DFT results

| Compound | Symmetry | Functional | Remark | Result | lab value |
|---|---|---|---|---|---|
| BaCu2F8 | C2 | r²SCAN | - | energy above hull 64 meV/atom; cohesive energy 3.86 eV/atom; density 4.20 g/cm³ | - |
| Cl3Cs2ISn | I4mm, tetragonal | r2SCAN+rVV10 | - | energy above hull 22 meV/atom; cohesive energy 3.21 eV/atom; density 3.69 g/cm³; formation energy with spin-orbit coupling -1.719 eV/atom | - |
| AlCo2F8Na | P2/m, monoclinic | r2SCAN+U | - | energy above hull 35 meV/atom; density 3.86 g/cm³ | - |
| AuK2P2Rb3 | R-3m, rhombohedral | r2SCAN+rVV10 | - | energy above hull 0.0 meV/atom; cohesive energy 2.38 eV/atom; density 3.95 g/cm³; formation energy with spin-orbit coupling -0.477 eV/atom | - |
| CaCuO2 | P21/c | r²SCAN | - | energy above hull 27 meV/atom; cohesive energy 4.90 eV/atom; density 4.72 g/cm³ | - |
| LiNa3Te6Th2 | C2/m, monoclinic | r2SCAN+rVV10 | - | energy above hull 6 meV/atom; cohesive energy 4.06 eV/atom; density 5.62 g/cm³; formation energy with spin-orbit coupling -1.331 eV/atom | - |
| Ag3AuO2 | R-3m, rhombohedral | r²SCAN | - | energy above hull 21 meV/atom; cohesive energy 3.10 eV/atom; density 8.61 g/cm³; formation energy with spin-orbit coupling -0.141 eV/atom | - |
| gamma-AgMgSb | - | r²SCAN | - | energy above hull 35 meV/atom; cohesive energy 2.63 eV/atom; density 5.71 g/cm³; formation energy with spin-orbit coupling -0.251 eV/atom | - |
| K2P2PdS6 | Pnma, orthorhombic | r2SCAN+rVV10 | - | energy above hull 0.0 meV/atom; cohesive energy 3.70 eV/atom; density 2.67 g/cm³ | - |
| CsF6GaPd | P312, trigonal | r²SCAN | - | energy above hull 25 meV/atom; cohesive energy 3.90 eV/atom; density 4.16 g/cm³ | - |
| Bi2S4Sr | Cmcm, orthorhombic | r2SCAN+rVV10 | - | energy above hull 21 meV/atom; cohesive energy 3.79 eV/atom; density 5.78 g/cm³; formation energy with spin-orbit coupling -0.929 eV/atom | - |
| CaMgSi2P4 | I-4 | r²SCAN | - | energy above hull 65 meV/atom; cohesive energy 3.94 eV/atom; density 2.39 g/cm³ | - |
| CCoNaO7P | P21, monoclinic | r2SCAN+U | - | energy above hull 89 meV/atom; density 2.87 g/cm³ | - |
| beta′-LiO12P3Zr2 | - | r²SCAN | - | energy above hull 0.0 meV/atom; cohesive energy 6.12 eV/atom; density 3.19 g/cm³ | LiO12P3Zr2 (phase not stated): density = 3.16 g/cm³ (single crystal, X-ray density, X-ray diffraction) |
| C12H26Cl4N2O2Pt | P-1, triclinic | r2SCAN+rVV10 | - | energy above hull 141 meV/atom; cohesive energy 4.16 eV/atom; density 1.97 g/cm³; formation energy with spin-orbit coupling -0.329 eV/atom | - |
| CrPTe | P213, cubic | r²SCAN | - | energy above hull 61 meV/atom; cohesive energy 3.40 eV/atom; density 5.74 g/cm³; formation energy with spin-orbit coupling -0.348 eV/atom | - |
| RbTl2CrBr6 | R-3 | r2SCAN+U+rVV10 | - | energy above hull 54 meV/atom; density 5.08 g/cm³; formation energy with spin-orbit coupling -1.110 eV/atom | - |
| Ba6Fe8S15 | I4/m, tetragonal | r²SCAN | - | energy above hull 14 meV/atom; cohesive energy 4.62 eV/atom; density 4.30 g/cm³ | - |
| Cu2MnCl4 | Cmmm | r2SCAN+U | - | energy above hull 51 meV/atom; density 3.75 g/cm³ | - |
| Fr2Ag2ZrSe4 | C222 | r2SCAN+rVV10 | - | energy above hull 0.0 meV/atom; density 6.16 g/cm³; formation energy with spin-orbit coupling -1.138 eV/atom | - |
| Ba4SSe3 | Cmmm, orthorhombic | r2SCAN+rVV10 | - | energy above hull 5 meV/atom; cohesive energy 4.91 eV/atom; density 4.82 g/cm³ | - |
| Cl4CsRb3 | Cmmm, orthorhombic | r2SCAN+rVV10 | - | energy above hull 19 meV/atom; cohesive energy 3.34 eV/atom; density 3.00 g/cm³ | - |
| CuCl | Pa-3 | r²SCAN | - | energy above hull 77 meV/atom; cohesive energy 3.13 eV/atom; density 4.76 g/cm³ | CuCl (F-43m): cohesive energy = 143 kcal/mol (four-coordinate structure); CuCl (cubic, F-43m): density = 4.14 g/cm³ (298 K) |
| GeNiO4Zn | P4122, tetragonal | r2SCAN+U | - | energy above hull 48 meV/atom; density 6.09 g/cm³ | - |
| AgAsCoO4 | I-4, tetragonal | r2SCAN+U | - | energy above hull 29 meV/atom; density 4.73 g/cm³ | - |
| Rb2SrNpO4 | P2/m | r2SCAN+U | - | energy above hull 0.0 meV/atom; density 6.20 g/cm³ | - |
| K3Sr2Cl7 | I4/mmm | r2SCAN+rVV10 | - | energy above hull 136 meV/atom; cohesive energy 3.80 eV/atom; density 2.16 g/cm³ | - |
| CaNiAs2O7 | P21/c | r2SCAN+U | - | energy above hull 19 meV/atom; density 4.20 g/cm³ | - |
| ClCsI2Mn | P4/mmm, tetragonal | r2SCAN+U+rVV10 | - | energy above hull 48 meV/atom; density 4.57 g/cm³; formation energy with spin-orbit coupling -1.440 eV/atom | - |
| At2Gd2Ge | P-3m1, trigonal | r2SCAN+rVV10 | One compound that might be among its lowest competing phases, Gd4GeAt6 (structure by analogy, space group C2/c, with 44 atoms in its primitive cell), went uncalculated, so the energy above the hull may be too low | energy above hull 0.0 meV/atom | - |
| I4Rb2Se | I4/mmm, tetragonal | r2SCAN+rVV10 | - | energy above hull 44 meV/atom; cohesive energy 2.42 eV/atom; density 4.01 g/cm³; formation energy with spin-orbit coupling -0.953 eV/atom | - |
| AgBr6Fr2Pm | Fm-3m, cubic | r2SCAN+rVV10 | 4f levels left out | energy above hull 0.0 meV/atom; density 5.40 g/cm³; formation energy with spin-orbit coupling -1.786 eV/atom | - |